First-principles data

We ran r²SCAN+rVV10 and r²SCAN on BGSe (Pc) and found that its elastic constant (C11) is 75.0 GPa, its elastic constant (C12) is 23.8 GPa, its elastic constant (C13) is 19.3 GPa, its elastic constant (C22) is 67.9 GPa, its elastic constant (C23) is 18.3 GPa and its elastic constant (C33) is 57.5 GPa. When BaSr5Mg6 (Cmmm) is calculated with r²SCAN, the elastic constant (C44) is 19.3 GPa, the elastic constant (C55) is 19.2 GPa and the elastic constant (C66) is 5.4 GPa. We ran r²SCAN on PdVS2 (P-6m2) and found that its elastic constant (C11) is 167 GPa, its elastic constant (C12) is 53.2 GPa, its elastic constant (C13) is 68.4 GPa, its elastic constant (C33) is 454 GPa and its elastic constant (C44) is 31.9 GPa. We ran r²SCAN on ScHfZr4 (Immm) and found that its elastic constant (C11) is 185 GPa, its elastic constant (C12) is 37.0 GPa, its elastic constant (C13) is 57.8 GPa, its elastic constant (C22) is 218 GPa, its elastic constant (C23) is 36.5 GPa and its elastic constant (C33) is 186 GPa.